Calculated properties

Formula & Space group & Functional & Result \\
\hline
CuNiS2 & P3m1 & r2SCAN & cell volume V 187.5 Å³; number of formula units Z 3 \\
Sn3SiO & Cmcm & r2SCAN & conventional cell volume (20 atoms) 410.4 Å³ \\
Al2CuRh & Fm-3m & PBEsol & unit cell volume (Z = 4) 209.4 Å³ \\
ordered Cu2CdSiTe1.5S2.5 & Pm & PBEsol & cell volume 346.4 Å³; number of atoms in the cell 16 \\